Calculated properties

Q: What does r2SCAN with HSE06 band edges give for the point defect Ga_Si in FeSi₂ (Cmce) (on the 16g position, fractional coordinates 0.13, 0.23, 0.45)?
A: The (0/1-) thermodynamic transition level above the valence band edge is 0.28 eV and the (0/1-) thermodynamic transition level below the conduction band edge is 1.31 eV.

Q: What does DD-RSH-CAM give for the point defect V_N in InAl₇N₈ (Cm) (Wyckoff position 4b at (0.03, 0.27, 0.19)) (remark: further charges may be stable)?
A: The (0/1-) thermodynamic transition level above the valence band edge is 4.90 eV and the (0/1-) thermodynamic transition level below the conduction band edge is 0.38 eV.

Task: estimate the r2SCAN+rVV10 with HSE06 band edges result for the point defect Ni_Ge in Ge₄Te₃Se (R3m) (Wyckoff position 9b at (0.16, 0.84, 0.33)).
Answer: (0/2-) thermodynamic transition level above the valence band edge 0.20 eV and (0/2-) thermodynamic transition level below the conduction band edge 0.29 eV

Q: What does HSE06 give for the point defect Hᵢ in PbUO₂(SeO₃)₂ (Pmc2₁)?
A: The (1+/0) thermodynamic transition level above the valence band edge is 1.76 eV and the (1+/0) thermodynamic transition level below the conduction band edge is 1.79 eV.

Task: estimate the r2SCAN with HSE06 band edges result for O on As's site in Zn2Si2AsP3 (C2).
Answer: (1+/1-) thermodynamic transition level above the valence band edge 1.47 eV and (1+/1-) thermodynamic transition level below the conduction band edge 0.43 eV

Q: What does HSE06 give for the point defect Y_Th in K₂ThSeS₂ (C2/m)?
A: The (1+/1-) thermodynamic transition level above the valence band edge is 1.00 eV and the (1+/1-) thermodynamic transition level below the conduction band edge is 2.66 eV.

Task: estimate the r2SCAN with HSE06 band edges result for interstitial H in BeSnP2 (I-42d).
Answer: (1+/1-) thermodynamic transition level above the valence band edge 1.16 eV and (1+/1-) thermodynamic transition level below the conduction band edge 0.49 eV

Q: What does r2SCAN+rVV10 with HSE06 band edges give for the point defect As_Ge in GeSiSe₃ (C2/m)?
A: The (1+/1-) thermodynamic transition level above the valence band edge is 0.77 eV and the (1+/1-) thermodynamic transition level below the conduction band edge is 0.78 eV.

Q: What does HSE06 give for the point defect Pdᵢ in Pd(IO₃)₂ (Pbca)?
A: The (2+/1+) thermodynamic transition level above the valence band edge is 0.38 eV, the (2+/1+) thermodynamic transition level below the conduction band edge is 2.48 eV, the (1+/0) thermodynamic transition level above the valence band edge is 1.86 eV, the (1+/0) thermodynamic transition level below the conduction band edge is 0.99 eV, the (0/1-) thermodynamic transition level above the valence band edge is 2.59 eV and the (0/1-) thermodynamic transition level below the conduction band edge is 0.27 eV.

Q: What does DD-RSH-CAM give for Si on Ga's site in Ga7BN8 (Cm) (site 2a at 0.52 0 0.0)?
A: The (1+/0) thermodynamic transition level above the valence band edge is 3.82 eV and the (1+/0) thermodynamic transition level below the conduction band edge is 0.03 eV.

Task: estimate the HSE06 result for Se vacancy in YPSe3S (P-1) (site 2i at 0.12 0.53 0.77) (remark: further charges may be stable).
Answer: (2+/1+) thermodynamic transition level above the valence band edge 0.13 eV, (2+/1+) thermodynamic transition level below the conduction band edge 2.02 eV, (1+/0) thermodynamic transition level above the valence band edge 0.54 eV and (1+/0) thermodynamic transition level below the conduction band edge 1.61 eV

Q: What does HSE06 give for the point defect Hᵢ in post-perovskite MgGeO₃ (Cmcm) (remark: further charges may be stable)?
A: The (1+/0) thermodynamic transition level above the valence band edge is 4.72 eV and the (1+/0) thermodynamic transition level below the conduction band edge is 0.01 eV.